PET-OMat-S (machine-learned potential) run on Tl₂HfCl₄I₂ (space group C2/m, no. 12) finished: unit cell volume = 636.5 Å³, number of atoms in the cell = 18, volume per atom = 35.36 Å³
OFR2 run on Mg₂Cd₃Se₅ (space group R3̄m, no. 166) finished: volume of the unit cell (hexagonal axes) = 644.3 Å³, number of formula units Z = 3
PET-OMAD-S (machine-learned potential) run on CdZn2SeTe2 (space group P2) finished: volume of the unit cell = 150.4 Å³, number of formula units Z = 1
PET-OMat-S (machine-learned potential) run on PbSn₂Te₃ (space group Immm, no. 71) finished: unit cell volume (Z = 2) = 405.4 Å³, volume per atom = 33.78 Å³
DFT-PBEsol run on cubic strontium stannate (space group Pm3̄m, no. 221) finished: conventional cell volume = 69.67 Å³, number of atoms in the cell = 5
DFT-r2SCAN run on RbTaN₂ (space group I4̄2d, no. 122) finished: unit cell volume = 314.1 Å³, number of atoms in the cell = 16
PBE+D3(BJ) run on antimony trichloride (space group R3̄, no. 148) finished: unit cell volume (hexagonal axes, Z = 6) = 771.4 Å³
DFT-r2SCAN run on AgInGeO4 (space group I-4) finished: cell volume V = 230.1 Å³, number of atoms in the cell = 14
MACE-MPA-0 (machine-learned potential) run on ordered RbTlBr₀.₅Cl₂.₅ (space group I4mm, no. 107) finished: volume of the conventional unit cell = 754.0 Å³, number of atoms in the cell = 20, volume per atom = 37.70 Å³
r2SCAN+D3(BJ) run on alpha-tin finished: conventional cell volume = 278.8 Å³, number of atoms in the cell = 8
DFT-PBEsol run on rubidium tetrachloroaurate (space group C2/c, no. 15) finished: unit cell volume = 697.2 Å³, number of formula units Z = 4, volume per atom = 29.05 Å³
DFT-r2SCAN run on K₂Cu₂PtS₄ (space group C2/m, no. 12) finished: unit-cell volume (Z = 2) = 359.1 Å³, volume per atom = 19.95 Å³
r2SCAN+rVV10 run on Ba₂Cu (space group C2/m, no. 12) finished: unit cell volume (Z = 4) = 522.8 Å³, volume per atom = 43.57 Å³
DFT-HSE06 run on KCuSe (space group Cmcm, no. 63) finished: unit cell volume (12 atoms) = 344.4 Å³
DFT-PBEsol run on BZT (barium zinc tantalate) finished: unit cell volume = 203.4 Å³, number of formula units Z = 1
vdW-DF2 run on TiMn₂ (space group P6₃/mmc, no. 194) finished: unit cell volume (Z = 4) = 159.2 Å³
DFT-r2SCAN run on Li2Zr4O3 (space group R-3m) finished: conventional cell volume (hexagonal axes) = 363.7 Å³, number of formula units Z = 3, volume per atom = 13.47 Å³
DFT-r2SCAN run on Ru₂TiAl₃ (space group Amm2, no. 38) finished: cell volume = 170.9 Å³, number of atoms in the cell = 12, volume per atom = 14.24 Å³
DFT-PBEsol run on SrCrS₂ (space group P4/nmm, no. 129) finished: unit cell volume (Z = 2) = 172.2 Å³, volume per atom = 21.52 Å³
DFT-PBEsol run on Mo₃C₂ (space group Cmcm, no. 63) finished: volume of the unit cell = 222.3 Å³, number of atoms in the cell = 20, volume per atom = 11.12 Å³
DFT-r2SCAN run on PbCu₂₃GeAs₇S₃₂ (space group Cm, no. 8) finished: cell volume V (128 atoms) = 2385 Å³
DFT-r2SCAN run on AlI3O9 (space group P63) finished: unit-cell volume (Z = 2) = 369.7 Å³, volume per atom = 14.22 Å³
DFT-r2SCAN run on Li₂Ca (space group Fd3̄m, no. 227) finished: volume of the conventional unit cell (24 atoms) = 683.5 Å³
CHGNet 0.3.0 (machine-learned potential) run on MoPH (space group P6̄m2, no. 187) finished: unit cell volume = 67.66 Å³, number of atoms in the cell = 6
PET-OMat-S (machine-learned potential) run on HfZrO4 (space group Cm) finished: unit-cell volume (24 atoms) = 357.1 Å³, volume per atom = 14.88 Å³
r2SCAN+rVV10 run on RbBiS2 (space group R-3m) finished: unit cell volume (hexagonal axes, 12 atoms) = 340.2 Å³, volume per atom = 28.35 Å³
PET-OMat-S+D3(BJ) (machine-learned potential) run on Al4PAsSb2 (space group Pm) finished: unit cell volume = 200.3 Å³, number of formula units Z = 1
DFT-r2SCAN run on CaHf₂Ir₃ (space group P4/mmm, no. 123) finished: unit cell volume (6 atoms) = 110.5 Å³
r2SCAN+U run on NaCa₃CeV₃O₁₃ (space group P1, no. 1) finished: volume of the conventional unit cell (42 atoms) = 564.9 Å³, volume per atom = 13.45 Å³
r2SCAN+rVV10 run on Mg₂HgZn₂Se₅ (space group I4̄m2, no. 119) finished: volume of the unit cell = 501.6 Å³, number of formula units Z = 2, volume per atom = 25.08 Å³
SevenNet-l3i5 (machine-learned potential) run on SrAl₂HfO₆ (space group I4̄2m, no. 121) finished: conventional cell volume = 206.0 Å³, number of formula units Z = 2
r2SCANh run on sodium oxide (space group Fm3̄m, no. 225) finished: volume of the unit cell = 164.6 Å³, number of atoms in the cell = 12, volume per atom = 13.72 Å³